Task: estimate the r2SCAN meta-GGA result for a (001) slab of MgTiZn2 (space group P4/mmm, tetragonal) (top layer half a plane of MgTi, then 2 Zn).
Answer: local magnetic moment of the topmost Ti atoms 0.88 μ_B

Task: estimate the r2SCAN meta-GGA result for Ca2Ir2Sn (space group C2/c, monoclinic).
Answer: volume 22.4 Å3/atom

Q: What does HSE06 hybrid DFT give for the lithium interstitial neighboring a lattice vacancy in Si (remark: the atom fills the vacancy)?
A: The defect magnetic moment μ in the q = -2 state is 1 μ_B.

Q: What does r2SCAN meta-GGA give for Pd2Si3 (space group P63/mmc, hexagonal)?
A: The Bader volume averaged over Pd sites is 18.2 Å3 and the Bader volume averaged over Si sites is 14.1 Å3.

Task: estimate the r2SCAN+rVV10 with HSE06 band edges result for Sr on K's site in K8At5Br3 (space group R-3m) (site 6c at 0 0 0.26).
Answer: (+1/0) defect level above the top of the valence band 3.85 eV and (+1/0) defect level below the bottom of the conduction band 0.16 eV

Q: What does r2SCAN meta-GGA give for RhPdAs (space group P4/nmm)?
A: The enthalpy of formation is -0.49 eV/atom.

Q: What does r2SCAN+rVV10 give for Co2Se3 (space group Pbcn)?
A: The net magnetization is 0.00 μB per atom.

Task: estimate the r2SCAN + SOC result for electron carriers in hexagonal GeSb2Te4 (space group R-3m, rhombohedral) (remark: The undoped crystal's own electrons and holes change the coefficient by 10 μV/K or more up to 10¹⁸ per cm³ at 300 K, up to 10¹⁹ at 600 K and up to 10²⁰ at 900 K, and the second set's often at heavier doping and lower temperature too. Those values, of which some even have their sign reversed, hang on the gap, and on giving electrons and holes the same relaxation time. r2SCAN usually makes a gap too narrow. HSE06 gives these bands a gap of 0.21 eV).
Answer: Seebeck coefficient S at T = 600 K and doping concentration 1e+18 cm⁻³ 28 uV/K, Seebeck coefficient S at T = 600 K and doping concentration 1e+19 cm⁻³ -135 uV/K, Seebeck coefficient S at T = 600 K and doping concentration 1e+20 cm⁻³ -141 uV/K and Seebeck coefficient S at T = 600 K and doping concentration 1e+21 cm⁻³ -106 uV/K

Task: estimate the DFT (PBEsol) result for LaNi2CuZn2 (space group Cmmm, orthorhombic).
Answer: B0 117 GPa

Task: estimate the r2SCAN+rVV10 result for the (20-23) surface of Ta2Mo3Si (space group P63/mmc).
Answer: surface energy γ 3.21 J/m²

Q: What does r2SCAN meta-GGA give for the 119Sn Mössbauer effect in IrPdCuSn (space group F-43m, cubic)?
A: The δ(Sn) relative to CaSnO3 or SnO2 is 1.21 mm/s and the Mössbauer quadrupole splitting of tin is 0.00 mm/s.

Q: What does r2SCAN+rVV10 give for C4H4BaO6 (space group P21/c, monoclinic)?
A: The principal EFG component Vzz at the Ba site is 9.34 ×10²¹ V/m², the EFG asymmetry parameter η at the Ba site is 0.97, the magnitude of the Ba quadrupole coupling constant is 53.3 MHz and the highest Ba NQR frequency is 30.6 MHz.

Task: estimate the r2SCAN+U+rVV10 result for KIn2TiBr6 (space group P-1, triclinic).
Answer: Ti 3d-band center vs. VBM (occupied states) -2.41 eV, n(Br 4p) per atom summed over filled states 5.4 and Br 4p-band center vs. VBM (occupied states) -2.74 eV

Task: estimate the r2SCAN meta-GGA result for RhSn2 (space group I4/mcm) (+2% biaxial strain in the (001) plane).
Answer: strain perpendicular to the (001) plane -1.543 %

Q: What does PET-OMAD-S (machine-learned potential) give for Zr4RuCu (space group Cmmm) (-0.5% biaxial strain in the (100) plane) (remark: without LO-TO splitting)?
A: The ω_max(Γ) is 222 1/cm.

Task: estimate the DFT-LDA result for the (010) surface of Hf2RuPdBi2 (space group I-42d) (9.0 Å film).
Answer: computed energy band gap 0.00 eV

Q: What does MACE-MPA-0 (machine-learned potential) give for Pt2Pd8Sn (space group C2/m, monoclinic)?
A: The Hill shear modulus is 49.40 GPa, the Young's modulus E in the Hill approximation is 134.9 GPa, the Voigt-Reuss-Hill Poisson ratio ν_VRH is 0.366, the longitudinal wave speed cL in a polycrystal is 4.237 km s⁻¹, the polycrystalline transverse sound velocity is 1.948 km s⁻¹ and the Debye characteristic temperature from elastic data is 260.6 K.

Q: What does r2SCAN meta-GGA give for TiIr2Zn (space group Fm-3m)?
A: The enthalpy of formation is -0.80 eV/atom.

Q: What does r2SCAN meta-GGA give for La2Ag3ZnSn4 (space group P-4m2, tetragonal)?
A: The closest Ag–Sn contact distance is 2.65 Å, the closest Zn–Sn contact distance is 2.76 Å and the closest La–Sn contact distance is 3.46 Å.

Task: estimate the r2SCAN meta-GGA result for Co3Pd (space group P63/mmc, hexagonal).
Answer: calculated density 9.89 g/cc, decomposition energy (negative if stable) 24 meV atom⁻¹, cohesion energy 4.56 eV/atom and density of states at the Fermi level 0.44 per eV per atom

Q: What does PBE0 give for BiAlB2O6 (space group C2, monoclinic) (remark: doubtful: the cell isn't fully relaxed)?
A: The computed largest energy gap near the Fermi level is 6.385 eV and the computed HOMO-LUMO gap is 6.385 eV.

Q: What does r2SCAN meta-GGA give for CsRbPb2STe2 (space group Cm, monoclinic) (+5.4% shear, axes [001] and [010])?
A: The frequency of the lowest Γ-point optical mode (negative values denote imaginary frequencies) is 13.49 1/cm, the mean clamped-ion dielectric constant is 6.147 and the direction-averaged n(0) is 2.479.

Task: estimate the r2SCAN meta-GGA result for La3YPt8 (space group R3m, rhombohedral).
Answer: C11 261 GPa, C12 117 GPa, C13 107 GPa, C33 270 GPa, C44 62.5 GPa and C14 -13.0 GPa

Q: What does r2SCAN meta-GGA give for Bi3(Se2O5)(SeO3)3F (space group P21, monoclinic)?
A: The C44 is 25.2 GPa, the C55 is 17.2 GPa, the C66 is 20.8 GPa, the C15 is -1.9 GPa, the C25 is -4.2 GPa and the C35 is 1.3 GPa.

Q: What does r2SCAN meta-GGA give for a (100) slab of L21 Rh2CuSn (top layer half a plane of CuSn, then 2 Rh)?
A: The WF is 4.52 eV.

Q: What does HSE06 hybrid DFT give for MnRuAl (space group P4/nmm, tetragonal) (at the lattice parameters of MnFeAl)?
A: The frequency of the lowest Γ-point optical mode (negative values denote imaginary frequencies) is -215.3 1/cm.

Q: What does PET-OMat-S (machine-learned potential) give for ordered MgHf0.5Ti0.5N2 (space group P2/m, monoclinic)?
A: The Hill shear modulus is 133.8 GPa, the Young's modulus E in the Hill approximation is 326.8 GPa, the Voigt-Reuss-Hill Poisson ratio ν_VRH is 0.221, the longitudinal wave speed cL in a polycrystal is 7.626 km s⁻¹, the polycrystalline transverse sound velocity is 4.563 km s⁻¹ and the Debye characteristic temperature from elastic data is 682.4 K.

Q: What does r2SCAN meta-GGA give for TaV4Ga3 (space group Immm, orthorhombic) (remark: With all its spins parallel, the crystal lies 7.1 meV per spin above this order in r2SCAN, which is far less than in the model. So its spins don't follow the model, and none of these values can be relied on)?
A: The Weiss constant θ is 27 K.

Q: What does OFR2 give for MnNiCu2 (space group I-4m2, tetragonal)?
A: The mean density of states in a window of roughly ±0.2 eV centred on EF is 0.409 states/eV per atom, the average band velocity magnitude at EF is 5.588 10⁵ m/s, the spin polarisation in the vicinity of the Fermi level is -9.62 % and the maximum local spin moment is 3.587 μ_B.

Q: What does r2SCAN+rVV10 give for CsRb2Pa3S8 (space group Cm)?
A: The DOS at EF with SOC is 0.37 per eV per atom.

Q: What does r2SCAN meta-GGA give for Cu2ZnGeSe2S2 (space group Pmn21) (at 300 K)?
A: The median phonon MFP for thermal transport is 180 nm, the median group velocity of heat-carrying phonons is 2.3 km s⁻¹ and the median lifetime of heat-carrying phonons is 59 ps.

Task: estimate the r2SCAN+U+rVV10 shifted to the HSE06 gap result for KNa2CrBr6 (space group R3).
Answer: static index of refraction (electronic only) 1.81, clamped-ion dielectric permittivity ε(∞) 3.29, index of refraction at 589 nm 1.88, Δn (long-wavelength limit) 0.005, 589 nm birefringence 0.007 and Vd 15